## LaCoAl4 (Pmma), (100) surface, ending in Al over Al and LaCoAl and, on the other side, ending in Al over LaCoAl
r²SCAN results
surface energy averaged over both terminations: 1.72 J/m²
mean direction-averaged surface stress (tensile positive): 0.2 N/m

## CdZnSi2As4 (I-4), free holes
HSE06 + SOC results
peak relaxation-time-normalized power factor at room temperature: 9.7 ×10¹⁰ W/(m K² s)
peak relaxation-time-normalized power factor at 600 K: 35 ×10¹⁰ W/(m K² s)
peak relaxation-time-normalized power factor at 900 K: 63 ×10¹⁰ W/(m K² s)

## Chevrel phase YbMo6Se8
r²SCAN results
D(E_F): 0.86 per eV per atom

## NaC3H2O3N3·H2O (P-1)
r²SCAN+rVV10 results
B/G: 2.34
longitudinal sound velocity v_L: 4.97 km s⁻¹
shear-wave speed c_s: 2.59 km s⁻¹
average speed of sound: 2.90 km s⁻¹
Debye temperature: 409 K
theoretical minimum κ_L: 1.3 W/(m·K)